DFT results

According to HSE06, with r2SCAN's spin-orbit correction, perovskite NaSbO3 in Pnma has a calculated energy gap of the photodiode's absorbing layer of 3.03 eV.

According to HSE06, with r2SCAN's spin-orbit correction, strontium monoaluminate (SrAl2O4) in P21 has a calculated energy gap of the photodiode's absorbing layer of 5.95 eV.